Simulation summary

| crystal | space group | theory | result |
|---|---|---|---|
| platinum | I4/mmm | r2SCAN | imaginary part of the interband dielectric function at 3 eV 8.6; imaginary part of the interband dielectric function at 5 eV 4.8 |
| Ti<sub>4</sub>AsN<sub>2</sub> | Cmcm | r2SCAN | imaginary part of the interband dielectric function at 0.5 eV 66; imaginary part of the interband dielectric function at 0.75 eV 54; imaginary part of the interband dielectric function at 1 eV 49; imaginary part of the interband dielectric function at 1.25 eV 35; imaginary part of the interband dielectric function at 1.5 eV 28; imaginary part of the interband dielectric function at 2 eV 21 |
| AuCu<sub>2</sub>Pd | Pmmn | r2SCAN | imaginary part of the interband dielectric function at 0.5 eV 26; imaginary part of the interband dielectric function at 0.75 eV 12; imaginary part of the interband dielectric function at 1 eV 18; imaginary part of the interband dielectric function at 1.25 eV 21; imaginary part of the interband dielectric function at 1.5 eV 20; imaginary part of the interband dielectric function at 2 eV 14 |
| PtRhSe4 | C2/m | r²SCAN+rVV10 | imaginary part of the interband dielectric function at 0.5 eV 8.9; imaginary part of the interband dielectric function at 0.75 eV 21; imaginary part of the interband dielectric function at 1 eV 29; imaginary part of the interband dielectric function at 1.25 eV 22; imaginary part of the interband dielectric function at 1.5 eV 18; imaginary part of the interband dielectric function at 2 eV 19 |
| Ca3Au8In | R3m | r2SCAN | imaginary part of the interband dielectric function at 3 eV 8.0; imaginary part of the interband dielectric function at 5 eV 5.0 |
| Ru<sub>5</sub>MgSi<sub>4</sub> | P4/mmm | r2SCAN | imaginary part of the interband dielectric function at 0.5 eV 42; imaginary part of the interband dielectric function at 0.75 eV 27; imaginary part of the interband dielectric function at 1 eV 20; imaginary part of the interband dielectric function at 1.25 eV 9.3; imaginary part of the interband dielectric function at 1.5 eV 8.6; imaginary part of the interband dielectric function at 2 eV 9.0 |
| GaIr<sub>2</sub>BaP | I4mm | r2SCAN | imaginary part of the interband dielectric function at 3 eV 12; imaginary part of the interband dielectric function at 5 eV 7.4 |
| AuIrLa<sub>2</sub>C | P4/mmm | r2SCAN | imaginary part of the interband dielectric function at 0.5 eV 27; imaginary part of the interband dielectric function at 0.75 eV 23; imaginary part of the interband dielectric function at 1 eV 17; imaginary part of the interband dielectric function at 1.25 eV 21; imaginary part of the interband dielectric function at 1.5 eV 20; imaginary part of the interband dielectric function at 2 eV 12 |
| AlAu<sub>2</sub> | Pnma | r2SCAN | imaginary part of the interband dielectric function at 3 eV 13; imaginary part of the interband dielectric function at 5 eV 4.4 |
| Heusler InAu<sub>2</sub>Tm | Fm-3m | r2SCAN | imaginary part of the interband dielectric function at 0.5 eV 16; imaginary part of the interband dielectric function at 0.75 eV 45; imaginary part of the interband dielectric function at 1 eV 47; imaginary part of the interband dielectric function at 1.25 eV 39; imaginary part of the interband dielectric function at 1.5 eV 34; imaginary part of the interband dielectric function at 2 eV 10 |
| GaZn<sub>2</sub>Sc<sub>3</sub> | P-3m1 | r2SCAN | imaginary part of the interband dielectric function at 3 eV 13; imaginary part of the interband dielectric function at 5 eV 7.5 |
| Ac<sub>3</sub>SiSe<sub>2</sub> | Immm | r²SCAN+rVV10 | imaginary part of the interband dielectric function at 3 eV 5.5; imaginary part of the interband dielectric function at 5 eV 7.2 |
| NiHf<sub>2</sub>Si<sub>3</sub> | Fmmm | r2SCAN | imaginary part of the interband dielectric function at 3 eV 19; imaginary part of the interband dielectric function at 5 eV 13 |
| La2Ir12P7 | P-6 | r2SCAN | imaginary part of the interband dielectric function at 0.5 eV 44; imaginary part of the interband dielectric function at 0.75 eV 23; imaginary part of the interband dielectric function at 1 eV 19; imaginary part of the interband dielectric function at 1.25 eV 25; imaginary part of the interband dielectric function at 1.5 eV 21; imaginary part of the interband dielectric function at 2 eV 19 |
| GaPd<sub>4</sub>Ca<sub>2</sub>As<sub>3</sub> | P-4m2 | r2SCAN | imaginary part of the interband dielectric function at 3 eV 5.1; imaginary part of the interband dielectric function at 5 eV 6.3 |
| Ga<sub>2</sub>Rh<sub>3</sub>Ti | Cmmm | r2SCAN | imaginary part of the interband dielectric function at 3 eV 22; imaginary part of the interband dielectric function at 5 eV 9.4 |